Simulation summary

r²SCAN predicts that MgOSrTe (P6_3mc, no. 186) has a volume of the conventional unit cell (8 atoms) of 198.2 Å³.
SevenNet-0 (machine-learned potential) gives Al2BaSe6Zr (I-42m, no. 121) a volume of the conventional unit cell (Z = 2) of 477.4 Å³.
PET-OMat-S (machine-learned potential) predicts that Al2B2NP3 (Fmm2, no. 42) has a volume of the conventional unit cell (Z = 4) of 436.4 Å³.
GGA-PBE predicts that Be2NbSi2Y (P-3m1, no. 164) has a volume of the conventional unit cell of 89.99 Å³ and a number of atoms in the cell of 6.
GGA-PBE gives double perovskite O6Pb2SbSc a volume of the conventional unit cell of 545.4 Å³ and a number of atoms in the cell of 40.
r2SCAN+U predicts that CrGeMnO6 (Pnc2, no. 30) has a volume of the conventional unit cell of 331.6 Å³ and a number of atoms in the cell of 36.
vdW-DF gives AgAu5 (P-6m2, no. 187) a volume of the conventional unit cell (6 atoms) of 115.8 Å³.
PBE+D3(BJ) predicts that PS4Sb (P3m1, no. 156) has a volume of the conventional unit cell of 121.3 Å³, a number of atoms in the cell of 6 and a volume per atom of 20.21 Å³.
PET-OMat-S (machine-learned potential) gives GeHfO3 (Amm2, no. 38) a volume of the conventional unit cell (Z = 2) of 141.3 Å³.
r²SCAN gives AlCu3Y2Zn4 (P-4m2, no. 115) a volume of the conventional unit cell (10 atoms) of 169.9 Å³.
r2SCAN+D4 predicts that BrLuTe (C2/m, no. 12) has a volume of the conventional unit cell of 1232 Å³ and a number of atoms in the cell of 36.
r²SCAN predicts that Ag2F3N3Nb2 (C2, no. 5) has a volume of the conventional unit cell (20 atoms) of 260.0 Å³ and a volume per atom of 13.00 Å³.
r²SCAN gives FeAlSi2 (Cmce) a volume of the conventional unit cell of 408.3 Å³ and a number of formula units Z of 8.
GGA-PBE predicts that ZnSnPAs (Cc) has a volume of the conventional unit cell (16 atoms) of 394.3 Å³.
EAM (force field) gives Al2Cu4Ni (R-3m, no. 166) (remark: doubtful: it relaxed to a cell whose proportions differ from the given one's by over 8%) a volume of the conventional unit cell (hexagonal axes) of 275.1 Å³ and a number of formula units Z of 3.
r²SCAN gives GeN8Si5 (Pm, no. 6) a volume of the conventional unit cell of 149.8 Å³, a number of atoms in the cell of 14 and a volume per atom of 10.70 Å³.